Calculated properties

At the DFT-r2SCAN level, intermetallic Sr2PtAg in Amm2 shows a Re(ε) at 633 nm of -3.6 and an optical dielectric constant (imaginary part, 633 nm) of 14.
According to DFT-r2SCAN, intermetallic SrAgSn2 in Cmcm has a Re(ε) at 633 nm of 2.9 and an optical dielectric constant (imaginary part, 633 nm) of 12.
According to DFT-r2SCAN, intermetallic Pd5Cu6Au in Immm has a Re(ε) at 633 nm of -9.6 and an optical dielectric constant (imaginary part, 633 nm) of 19.
According to DFT-r2SCAN, Hf2Ir2Sn in P4/mbm has a Re(ε) at 633 nm of -0.32 and an optical dielectric constant (imaginary part, 633 nm) of 19.
According to DFT-r2SCAN, ScHf2NbN4 (scandium hafnium niobium nitride) in P2/m has a Re(ε) at 633 nm of -15 and an optical dielectric constant (imaginary part, 633 nm) of 7.5.
According to DFT-r2SCAN, intermetallic Ca3MgCu in P2_1/m has a Re(ε) at 633 nm of -10 and an optical dielectric constant (imaginary part, 633 nm) of 5.2.
According to DFT-r2SCAN, IrPdB in P21/m has a Re(ε) at 633 nm of -2.4 and an optical dielectric constant (imaginary part, 633 nm) of 18.
According to DFT-r2SCAN, intermetallic YIrIn4 in Cmcm has a Re(ε) at 633 nm of -1.2 and an optical dielectric constant (imaginary part, 633 nm) of 23.
At the DFT-r2SCAN level, AgTaS3 in Cmcm shows a Re(ε) at 633 nm of 14 and an optical dielectric constant (imaginary part, 633 nm) of 5.0.
According to DFT-r2SCAN, BaZrZn4 in P6/mmm has a Re(ε) at 633 nm of 1.0 and an optical dielectric constant (imaginary part, 633 nm) of 22.
According to DFT-r2SCAN, intermetallic Y6Cu5Zn in Cmmm has a Re(ε) at 633 nm of -2.4 and an optical dielectric constant (imaginary part, 633 nm) of 7.0.
According to DFT-r2SCAN, Zr4AlN2 (zirconium aluminum nitride) in Cmcm has a Re(ε) at 633 nm of 1.5 and an optical dielectric constant (imaginary part, 633 nm) of 17.